Crystal & Space group & Case & Functional & Remark & Result \\
\hline
monoclinic PdPtBa₄Br₂ & P2/m & neutral point defect Vac_Pt, 32-atom cell, from the pure elements & N12 & doubtful: it includes the strain energy of another functional's geometry & formation energy E_f 1.45 eV \\
orthorhombic Y₂TeSe₂ & Immm & point defect Fe_Y & r2SCAN+rVV10 with HSE06 band edges & - & full width at half maximum of the emission band at 300 K for electron capture at charge 0 0.30 eV \\
tetragonal Mn₂BaGe₂ & I4/mmm & -1% biaxial strain in the (001) plane & DFT (r2SCAN) & - & net spin moment 1.08 Bohr magnetons per atom \\
hexagonal NiHf₆Ge₂ & P6̄2m & - & DFT (r2SCAN) & - & unscreened Drude plasma frequency ħω_p 3.51 eV; minimum Drude plasma frequency over polarization directions 2.12 eV; energy of the lowest plasmon mode 18.49 eV; localized surface plasmon resonance quality factor −ε1/ε2 at 633 nm 0.02; solar absorptance of an opaque sample 45 %; daylight transmission at 10 nm thickness 25 % \\
ZrHfO₄ & Pc & +1% biaxial strain in the (001) plane, other dimensions held & hybrid DFT (HSE06) & - & calculated energy gap 5.50 eV \\
monoclinic VNaCs₂O₄ & P2₁/m & - & r2SCAN shifted to the HSE06 gap & - & refractive index n (λ → ∞) 1.78; ion-clamped dielectric constant 3.16; n at 589 nm 1.81; Δn (long-wavelength limit) 0.020; birefringence value (Δn) at λ = 589 nm 0.022; Abbe number Vd 35 \\
PdB2SiO6 & R-3 & - & DFT (r2SCAN) & - & calculated energy gap 0.00 eV \\
Ba2CeTiO6 & C2/m & - & DFT (r2SCAN) & - & Ba 5p orbital occupancy per atom 5.9; centroid of the occupied Ba 5p PDOS (E_VBM = 0) -10.72 eV; Ce 5d orbital occupancy per atom 1.6; centroid of the occupied Ce 5d PDOS (E_VBM = 0) -2.49 eV; Ce 4f orbital occupancy per atom 0.9; centroid of the occupied Ce 4f PDOS (E_VBM = 0) -1.19 eV \\
Cd on top of InGaP₂ (110) & - & - & r2SCAN with HSE06 band edges & this method failed a lab check: a barrier's change between two contacts on one III–V crystal; this method failed a lab check: a barrier's change between two nitrides or other such compounds on Si or Ge & n-type SBH 1.01 eV; p-type SBH 0.720 eV \\
cubic CuPdMgGe & F4̄3m & - & DFT (r2SCAN) & - & CIELAB lightness L* 74; a* (CIELAB colour) -5; b* value -6; chroma (C*ab) 7 \\
Sr2Ga2Ge & C2/m & - & DFT (r2SCAN) & - & ωp 2.65 eV; Fermi-surface rms average of vF 5.45 ×10⁵ m/s; interconnect figure of merit ρλ 39.2 ×10⁻¹⁶ Ω m²; lowest free-carrier plasma energy 1.13 eV; maximum plasma frequency 4.00 eV; ρλ along the most favorable axis 17.8 ×10⁻¹⁶ Ω m² \\
orthorhombic CdHgSe₂ & Pna2₁ & - & r2SCAN+rVV10 & - & net spin moment 0.00 Bohr magnetons per atom \\
hexagonal Al₆Ag₃CuSc₂ & P6̄m2 & - & PET-OMAD-S (machine-learned potential) & - & formation energy per atom -0.26 eV/atom \\
rhombohedral GaS & R3m & at 600 K & r2SCAN+rVV10 & - & lattice contribution to the thermal conductivity parallel to a 17 W/m·K; κ_lat (b axis) 17 W/m·K; lattice part of the thermal conductivity along c 1.2 W/m·K \\
trigonal Na₂GeTeO₆ & P3̄1c & - & DFT (r2SCAN) & - & ion-clamped dielectric constant 3.08; ε_ionic 4.57; optical index n 1.76; birefringence Δn 0.208; sub-bandgap reflectance 0.075; electronic polarisability 11.7 Å³ per formula unit \\
monoclinic K₆Si₂OS₆ & P2₁/c & - & r2SCAN+rVV10 & - & distance between the nearest silicon and oxygen atoms 1.63 angstrom; distance between the nearest silicon and sulfur atoms 2.12 angstrom; distance between the nearest potassium and sulfur atoms 3.09 angstrom \\